Calculated properties

compound	space group	theory	unit cell volume [Å³]	number of atoms in the cell	volume per atom [Å³]
CuPtW₂	Pmm2	r2SCAN	58.62	4	14.65